Simulation summary

| formula | space group | functional | result |
|---|---|---|---|
| Ti3Ru5Al4 | Pmm2 | DFT (PBEsol) | unit cell volume (12 atoms) 167.4 Å³ |
| hexagonal TaGe | P-6m2, No. 187 | DFT-LDA | cell volume V 32.30 Å³; number of formula units Z 1 |